monoclinic Al2GaSb3 (space group Cc, No. 9) was studied in r²SCAN, where its conventional cell volume equals 703.7 Å³ and its number of formula units Z equals 4.

orthorhombic InGaAlSb3 (space group Imm2, No. 44) was studied in PET-OMAD-S (machine-learned potential), where its conventional cell volume equals 367.9 Å³, its number of atoms in the cell equals 12 and its volume per atom equals 30.66 Å³.

Within HSE06, trigonal SrMgSbH (space group P3m1, No. 156) is found to have a conventional cell volume of 94.00 Å³ and a number of atoms in the cell of 4.

rhombohedral ZrSi6C4Ge3 (space group R3m, No. 160) was studied in MACE-MPA-0 (machine-learned potential), where its conventional cell volume (hexagonal axes, 42 atoms) equals 624.3 Å³.

Within r2SCAN+rVV10, hexagonal Li2BaCdS3 (space group P63mc, No. 186) is found to have a conventional cell volume of 326.9 Å³, a number of atoms in the cell of 14 and a volume per atom of 23.35 Å³.

Within HSE06, tetragonal Rh2ZnAl (space group P4/mmm, No. 123) is found to have a conventional cell volume of 52.77 Å³ and a number of formula units Z of 1.

hexagonal La2Si3O9 (space group P63/m, No. 176) was studied in HSE06, where its conventional cell volume (28 atoms) equals 413.8 Å³.

Within r²SCAN, hexagonal GdBeB (space group P-6m2, No. 187) is found to have a conventional cell volume (3 atoms) of 43.59 Å³.

Within HSE06, BaAgLiSe2 (space group Cmme) is found to have a conventional cell volume of 502.2 Å³, a number of formula units Z of 4 and a volume per atom of 25.11 Å³.

tetragonal TaVTi4Ga2 (space group I4/mmm, No. 139) was studied in r²SCAN, where its conventional cell volume equals 257.2 Å³ and its number of atoms in the cell equals 16.

tetragonal NaPoI (space group P4/nmm, No. 129) was studied in PBE, where its conventional cell volume (Z = 2) equals 257.6 Å³ and its volume per atom equals 42.93 Å³.

LaAuGe (space group P63mc) was studied in PBEsol, where its conventional cell volume (Z = 2) equals 137.8 Å³ and its volume per atom equals 22.97 Å³.

GdPd2SiGe (space group Cmcm) was studied in HSE06, where its conventional cell volume equals 355.8 Å³ and its number of atoms in the cell equals 20.

Within r²SCAN, hexagonal CaY5In3 (space group P63/mcm, No. 193) is found to have a conventional cell volume (Z = 2) of 515.3 Å³ and a volume per atom of 28.63 Å³.

Within r²SCAN, triclinic La12BiMg3Al5Se27 (space group P1, No. 1) is found to have a conventional cell volume of 1275 Å³, a number of atoms in the cell of 48 and a volume per atom of 26.57 Å³.

AlRu (space group R-3m) was studied in LDA, where its conventional cell volume (hexagonal axes) equals 80.91 Å³ and its number of formula units Z equals 3.